Simulation summary

## orthorhombic Hg6S2SeTe3 (space group Pmmm)
r²SCAN+rVV10 results
conventional cell volume: 296.7 Å³
number of formula units Z: 1